Computed values

Rh2CuGe (space group P4/mmm) | GGA-PBEsol | heat of formation: -0.32 eV per atom
Mg3Hg3Se2S4 (space group Cm) | HSE06 hybrid DFT | heat of formation: -0.87 eV per atom
ScGa2AlO6 (space group R-3) | RPA@r2SCAN | heat of formation: -2.78 eV per atom
Ag3As (space group Pm-3m) | r2SCAN meta-GGA | heat of formation: 0.10 eV per atom
Cs2TiP2 (space group Ibam) | r2SCAN+rVV10 | heat of formation: -0.84 eV per atom
KMg2BO3Cl2 (space group R32) | SevenNet-l3i5+D3(BJ) (machine-learned potential) | heat of formation: -2.43 eV per atom
HfSe3 (space group Cmcm) | mBEEF (remark: doubtful: it includes the strain energy of another functional's geometry) | heat of formation: -1.02 eV per atom
Lu2N (space group R-3m) | rVV10 | heat of formation: -1.15 eV per atom